DFT results

r2SCAN meta-GGA gives tetragonal Zn2GaB3S8 (space group P-4) a net magnetic moment of 0.00 μB/formula unit.

r2SCAN meta-GGA gives SrCuH (space group R-3m) a net magnetic moment of 0.00 μB/formula unit.

DFT (PBEsol) gives trigonal Mn2SeTe (space group P3m1) (remark: not the ground state) a net magnetic moment of 9.80 μB/formula unit.

DFT (PBEsol) predicts that LiLuOF2 (space group Pbcm) has a net magnetic moment of 0.00 μB/formula unit.

r2SCAN+rVV10 predicts that RbAuI3 (space group C2/m) has a net magnetic moment of 0.00 μB/formula unit.

vdW-DF-cx gives AuAlS2 (space group I-42d) a net magnetic moment of 0.00 μB/formula unit.

DFT-LDA predicts that orthorhombic SrNi2O3 (space group Cmmm) (remark: doubtful; another spin order may be lower) has a net magnetic moment of 0.71 μB/formula unit.

r2SCAN meta-GGA predicts that cubic lanthanum iron oxide (remark: another spin order may be lower) has a net magnetic moment of 4.2 μB/formula unit.